Calculated properties

When Ho2Al (space group Pnma) is calculated with r2SCAN meta-GGA, the volume of the unit cell is 308.0 Å³ and the number of formula units Z is 4.